According to DFT-r2SCAN, ZnHfN2 (R-3m) has a shortest Zn–N bond length of 1.80 Å and a shortest Hf–N bond length of 2.20 Å.
At the DFT-r2SCAN level, V$_2$YB$_6$ (P6/mmm) shows a smallest boron–boron separation d$_{min}$ of 1.69 Å, a shortest V–B bond length of 2.45 Å and a shortest Y–B bond length of 2.50 Å.
At the DFT-r2SCAN level, GaZn$_2$NaS$_4$ (I-42m) shows a shortest Ga–S bond length of 2.28 Å, a shortest Zn–S bond length of 2.37 Å and a shortest Na–S bond length of 2.63 Å.
At the r2SCAN+rVV10 level, InCsBr$_4$ (Pnma) shows a shortest In–Br bond length of 2.51 Å and a shortest Cs–Br bond length of 3.64 Å.